Within DFT-PBEsol, Pb4 S3 Se2 Sn4 Te3 in C2/m, monoclinic is found to have a cell volume V of 901.1 Å³, a number of formula units Z of 2 and a volume per atom of 28.16 Å³.

Mn3 Na1 O8 in C2/m, monoclinic was studied in r²SCAN+U, where its cell volume equals 296.6 Å³ and its number of formula units Z equals 2.